Calculated properties

Within r2SCAN+rVV10, TlErS2(0001) (R-3m)/Bi2In4S9(101) (P21/m) is found to have an interfacial work of separation of 0.52 J/m^2, a shortest interfacial contact distance of 2.97 Å and a dipole potential step across the interface of -0.25 eV.